{"formula": "WPtNi2Ge2", "sg": "P4mm", "xc": "PBEsol", "unit-cell volume [Å³]": 80.71, "number of atoms in the cell": 6}
{"formula": "Bi2MnFeO6", "sg": "Pc", "xc": "r²SCAN+U", "unit-cell volume (20 atoms) [Å³]": 250.2}
{"formula": "hexagonal HfCl₃", "sg": "P6₃/mcm, hexagonal", "xc": "LDA", "cell volume (8 atoms) [Å³]": 184.6}
{"formula": "Y4Te3Se5", "sg": "Fmm2", "xc": "LDA", "unit-cell volume [Å³]": 1148, "number of atoms in the cell": 48, "volume per atom [Å³]": 23.91}
{"formula": "orthorhombic NbFeIrNi", "sg": "Pmmm, orthorhombic", "xc": "PET-OMat-S (machine-learned potential)", "unit cell volume [Å³]": 54.25, "number of formula units Z": 1}
{"formula": "BaZnO2", "sg": "P3121", "xc": "r2SCAN", "volume of the conventional unit cell (Z = 3) [Å³]": 201.8, "volume per atom [Å³]": 16.82}
{"formula": "Sc2TeSe", "sg": "R-3m", "xc": "r2SCAN", "unit cell volume (hexagonal axes, 12 atoms) [Å³]": 274.2}
{"formula": "ThSi2-type BaGe₂", "xc": "r2SCAN", "unit cell volume [Å³]": 338.3, "number of formula units Z": 4}
{"formula": "monoclinic Ag₅CuSn₂", "sg": "Pm, monoclinic", "xc": "PBE", "unit cell volume [Å³]": 149.3, "number of formula units Z": 1}
{"formula": "monoclinic NaLi₂La₇Fe₂O₁₆", "sg": "Cm, monoclinic", "xc": "r2SCAN", "volume of the conventional unit cell [Å³]": 727.4, "number of formula units Z": 2}
{"formula": "KCu5S4", "sg": "P-4m2", "xc": "PBEsol", "unit cell volume (20 atoms) [Å³]": 334.6}
{"formula": "tetragonal Ba₂CaMoO₆", "sg": "I4/m, tetragonal", "xc": "PBE", "unit cell volume (Z = 2) [Å³]": 301.8}
{"formula": "orthorhombic Sc₃Fe₄Si₄", "sg": "Immm, orthorhombic", "xc": "r2SCAN", "conventional cell volume (22 atoms) [Å³]": 327.8}
{"formula": "hexagonal LiYRuRh₃", "sg": "P6₃mc, hexagonal", "xc": "r2SCAN", "volume of the conventional unit cell (Z = 2) [Å³]": 196.6}
{"formula": "AuZn", "sg": "Pmma", "xc": "PBEsol+D3(BJ)", "remark": "doubtful", "unit cell volume (4 atoms) [Å³]": 59.07}
{"formula": "orthorhombic Mn₃Pd₁₁", "sg": "Cmmm, orthorhombic", "xc": "PBE", "unit cell volume [Å³]": 422.8, "number of formula units Z": 2}
{"formula": "HfTiTa2Se8", "sg": "P-1", "xc": "rev-vdW-DF2", "unit-cell volume [Å³]": 269.2, "number of formula units Z": 1}
{"formula": "triclinic C₁₁H₁₃NO₃S", "sg": "P1̄, triclinic", "xc": "r²SCAN+rVV10", "volume of the conventional unit cell (58 atoms) [Å³]": 512.7}
{"formula": "cubic SrMnO₃", "sg": "Pm3̄m, cubic", "xc": "PBEsol", "remark": "not the ground state", "unit cell volume [Å³]": 54.41, "number of atoms in the cell": 5}
{"formula": "orthorhombic Mn₅Ge", "sg": "Cmmm, orthorhombic", "xc": "PET-OMat-S (machine-learned potential)", "unit cell volume (Z = 2) [Å³]": 140.1}
{"formula": "trigonal W₃MoSe₆Te₂", "sg": "P3m1, trigonal", "xc": "PBE+D3(BJ)", "cell volume V (12 atoms) [Å³]": 250.6}
{"formula": "tetragonal Ca₂TaSnO₆", "sg": "P4/mmm, tetragonal", "xc": "LDA", "cell volume V (10 atoms) [Å³]": 126.6, "volume per atom [Å³]": 12.66}
{"formula": "orthorhombic Cu₂GeS₂Se", "sg": "Imm2, orthorhombic", "xc": "r2SCAN", "conventional cell volume [Å³]": 232.0, "number of formula units Z": 2, "volume per atom [Å³]": 19.33}
{"formula": "orthorhombic CuNi(CN)₄", "sg": "Cmcm, orthorhombic", "xc": "r²SCAN+rVV10", "cell volume V (40 atoms) [Å³]": 578.8}